Calculated properties

crystal; system; functional; remark; result
defect chalcopyrite zinc aluminum telluride; (100) slab; HSE06, as a correction to r²SCAN+rVV10; about 0.4 eV less on a face of like energy; "surface HSE06 ionization potential 6.26 eV; E_vac − E_CBM (HSE06, most stable face) 3.97 eV"
beta-lithium beryllium silicate; (010) slab; HSE06, as a correction to r²SCAN+rVV10; -; "surface HSE06 ionization potential 7.90 eV; depth of the HSE06 conduction band minimum below the vacuum level -0.18 eV"